Computed values

DFT-r2SCAN predicts that Ir5BeGa4 (P4/mmm) has an energy of formation of -0.48 eV per atom.
DFT-r2SCAN gives Ni3Co2Fe5 (C2/m, #12) an energy of formation of -0.09 eV per atom.
r²SCAN+D3(BJ) gives H2InBr5 (P1, #1) an energy of formation of -0.76 eV per atom.
r²SCAN+SOC gives ScY2AgC (P4/mmm, #123) an energy of formation of -0.41 eV per atom.
SevenNet-0 (machine-learned potential) gives ordered Mg0.5Cd0.5O (I-42d, #122) an energy of formation of -1.84 eV per atom.
DFT-r2SCAN predicts that a random alloy of Cr0.5Co1.5B (I4/mcm, #140) has an energy of formation of -0.16 eV per atom.
TM predicts that Si2MoVN4 (P3m1) has an energy of formation of -0.59 eV per atom.
r²SCAN+rVV10 gives Fe2Se (Cmcm, #63) an energy of formation of -0.13 eV per atom.
r²SCAN+rVV10 predicts that Pu2BaSe4 (Cmcm, #63) has an energy of formation of -2.05 eV per atom.
DFT-r2SCAN predicts that Ba2TlO4 (I4/mmm, #139) has an energy of formation of -1.92 eV per atom.
SCAN predicts that A15 trichromium silicide has an energy of formation of -0.14 eV per atom. Measurements on Cr3Si (Pm-3n) find a formation enthalpy of -30 kcal/mol (298 K).
DFT-r2SCAN gives Zn3Pd2Ba3 (Cmcm, #63) an energy of formation of -0.45 eV per atom.